Computed values

Formula; Space group; Method; Remark; net magnetic moment [μB per formula unit]
tetragonal Tl₃Cu₂Br₄Cl₂; No. 139; r²SCAN+rVV10; -; 0.27
NaRuSi; P4/nmm; r2SCAN; -; 0.00
LaRu2RhB2; Cccm; r2SCAN; -; 0.00
hexagonal BaAg₃Te₃; No. 176; r2SCAN; -; 0.00
monoclinic Nb₂As₄O₁₅; No. 4; r2SCAN; -; 0.00
triclinic strontium hydroxyfluoride; No. 1; r²SCAN+rVV10; -; 0.00
Mn3Pd; Pm-3m; PBE; -; 2.85
tetragonal BeSnSb₂; No. 122; vdW-DF-cx; -; 0.00
rhombohedral CdMnS₂; No. 160; r2SCAN; -; 0.00
rhombohedral ScSbNi₂O₆; No. 146; PBE+U; -; 0.00
Cs2PuI4Cl2; C2/m; r²SCAN+rVV10; -; 0.00
tetragonal MgMnZn₂N; No. 123; LDA+SOC; not the ground state; 2.16
Tl3Zr6N4; P63/mmc; r2SCAN; -; 0.00
rhombohedral Zr₄CN₂S₂; No. 166; PBE; -; 0.00
rock-salt cobalt monohydride; -; r2SCAN; other calculations of this phase find no net moment; 1.43
trigonal cupric sulfide; No. 164; r2SCAN; -; 0.00